r2SCAN run on Hf3ScN4 [Pm-3m] finished: unit cell volume = 91.43 Å³, number of atoms in the cell = 8, volume per atom = 11.43 Å³
HSE06 run on InGaTeO6 [P321] finished: cell volume V = 305.4 Å³, number of atoms in the cell = 27, volume per atom = 11.31 Å³
PBEsol run on HfGeSi2O8 [Immm] finished: conventional cell volume = 225.9 Å³, number of atoms in the cell = 24
r2SCAN run on Zr3TiN4 [Pm-3m] finished: volume of the unit cell (8 atoms) = 92.16 Å³, volume per atom = 11.52 Å³
r2SCAN+D3(BJ) run on CuH2N [P-421m] finished: unit cell volume = 59.53 Å³, number of formula units Z = 2, volume per atom = 7.441 Å³
LDA run on MoC [P6_3mc] finished: unit cell volume (Z = 4) = 91.95 Å³, volume per atom = 11.49 Å³
r2SCAN run on Hf5VPd4 [Cmmm] finished: conventional cell volume (Z = 2) = 368.0 Å³, volume per atom = 18.40 Å³
PBE run on dolomite-type SrB2SnO6 finished: unit cell volume (hexagonal axes, 30 atoms) = 370.4 Å³
GFN1-xTB (tight binding) run on Sn3Si [P3m1] finished: unit cell volume = 122.7 Å³, number of formula units Z = 1, volume per atom = 30.68 Å³
r2SCAN run on WAl2 [Cmcm] finished: cell volume = 180.0 Å³, number of formula units Z = 4
r2SCAN run on YSc3Sb3Te [Imma] finished: volume of the conventional unit cell = 856.0 Å³, number of atoms in the cell = 32
r2SCAN run on CsRbPdS2 [Imm2] finished: volume of the conventional unit cell (Z = 2) = 280.6 Å³, volume per atom = 28.06 Å³
r2SCAN run on Pd3AuSn [C2/c] finished: unit cell volume = 328.2 Å³, number of atoms in the cell = 20
r2SCAN run on C14 YMg2 [P63/mmc] finished: volume of the conventional unit cell = 312.8 Å³, number of formula units Z = 4
r2SCAN+rVV10 run on K2LiLuCl6 [Fm-3m] finished: cell volume V = 1025 Å³, number of atoms in the cell = 40, volume per atom = 25.63 Å³
r2SCAN run on CuSc2O4 [P2_1/c] finished: unit cell volume = 320.9 Å³, number of atoms in the cell = 28